AcNiZn2 intermetallic (#63); r²SCAN; lowest plasma frequency ω_p along any direction: 3.01 eV; largest principal value of the plasma frequency tensor: 5.03 eV; plasma energy along the a direction: 5.03 eV; plasma frequency along the b axis: 3.01 eV; plasma frequency along the c axis: 4.01 eV; Fermi velocity (RMS average): 5.28 10⁵ m/s
Sn5SbAs4 (R-3m); r²SCAN; lowest plasma frequency ω_p along any direction: 7.18 eV; largest principal value of the plasma frequency tensor: 7.20 eV; plasma energy along the a direction: 7.20 eV; plasma frequency along the b axis: 7.20 eV; plasma frequency along the c axis: 7.18 eV; Fermi velocity (RMS average): 11.50 10⁵ m/s